## Rb3Nd2YO6 (C2/m)
r²SCAN results
formation energy: -2.84 eV per atom